DFT results

SrMgPt2Sn (space group I-4m2) by r2SCAN => ratio of absorption cross-section to particle volume for a small sphere suspended in water at wavelengths of 400 to 700 nm 25 μm²/μm³, ratio of absorption cross-section to particle volume for a small sphere suspended in water at wavelengths of 700 to 1350 nm 6.9 μm²/μm³
rhombohedral GdMg2Ni9 (space group R-3m, No. 166) by r2SCAN => nearest-neighbour Ni–Ni distance 2.38 Å, distance between the nearest gadolinium and nickel atoms 2.78 Å, distance between the nearest magnesium and nickel atoms 2.78 Å
Nb2RuGa3 (space group P63/mmc) by r2SCAN => Nb 4d partial density of states at the Fermi level per eV per Nb atom 1.19, Ru 4d partial density of states at the Fermi level per eV per Ru atom 1.13, Ga 4s partial density of states at the Fermi level per eV per Ga atom 0.012, Ga 4p partial density of states at the Fermi level per eV per Ga atom 0.15
cubic Zr3N4 (space group Fd-3m, No. 227) by r2SCAN => average Bader volume of Zr 11.4 Å^3, average Bader volume of N 15.3 Å^3